Simulation summary

[r²SCAN] Mg5Y (space group #123): reflectance at 589 nm = 72.09 %, refractive index at 589 nm = 2.184, extinction coefficient at 589 nm = 4.600, refractive index at 193 nm = 0.347, extinction coefficient at 193 nm = 1.463
[HSE] ScB3N4 (space group Amm2), Imm2 order: reflectance at 589 nm = 20.07 %, refractive index at 589 nm = 2.555, extinction coefficient at 589 nm = 0.384, refractive index at 193 nm = 2.508
[GGA-PBEsol] Co6TaTi (space group #107) (remark: doubtful): reflectance at 589 nm = 62.48 %, refractive index at 589 nm = 4.670, extinction coefficient at 589 nm = 4.201, refractive index at 193 nm = 0.982, extinction coefficient at 193 nm = 2.409
[evGW0@PBEsol] bismuth trifluoride (space group #63) (remark: doubtful: the result may owe much to the strain of another method's geometry): reflectance at 589 nm = 7.570 %, refractive index at 589 nm = 1.759, refractive index at 193 nm = 2.070, extinction coefficient at 193 nm = 0.000 [experiment: BiF3 (cubic, Fm-3m): refractive index = 1.74 (at 589 nm)]
[GGA-PBEsol] In6N2P3Sb (space group #6): reflectance at 589 nm = 31.49 %, refractive index at 589 nm = 3.243, extinction coefficient at 589 nm = 0.966, refractive index at 193 nm = 1.333, extinction coefficient at 193 nm = 2.385
[GGA-PBEsol] Ge2NiPd2SiTi3 (space group #38): reflectance at 589 nm = 48.59 %, refractive index at 589 nm = 3.591, extinction coefficient at 589 nm = 2.620, refractive index at 193 nm = 1.734, extinction coefficient at 193 nm = 2.223
[r²SCAN] As3In4N (space group #25), keeping the In4NP3 lattice: reflectance at 589 nm = 31.81 %, refractive index at 589 nm = 3.444, extinction coefficient at 589 nm = 0.674, refractive index at 193 nm = 1.694, extinction coefficient at 193 nm = 2.422
[GGA-PBEsol] CdMoN2 (space group #186), keeping the ZnMoN2 lattice: reflectance at 589 nm = 40.79 %, refractive index at 589 nm = 4.078, extinction coefficient at 589 nm = 1.328, refractive index at 193 nm = 2.560, extinction coefficient at 193 nm = 2.270
[r²SCAN] Cr2Nb6Sn (space group #44), -3% isotropic strain within the (001) plane: reflectance at 589 nm = 62.62 %, refractive index at 589 nm = 3.574, extinction coefficient at 589 nm = 4.162, refractive index at 193 nm = 1.232, extinction coefficient at 193 nm = 2.866
[HSE06+BSE] calcite-type gallium borate: reflectance at 589 nm = 9.384 %, refractive index at 589 nm = 1.883
[GGA-PBEsol] Au2GeS3 (space group #44): reflectance at 589 nm = 32.32 %, refractive index at 589 nm = 2.877, extinction coefficient at 589 nm = 1.405, extinction coefficient at 193 nm = 1.833
[GGA-PBEsol] CuNi2Sn (space group #38): reflectance at 589 nm = 52.55 %, refractive index at 589 nm = 2.278, extinction coefficient at 589 nm = 2.908, refractive index at 193 nm = 1.597, extinction coefficient at 193 nm = 2.150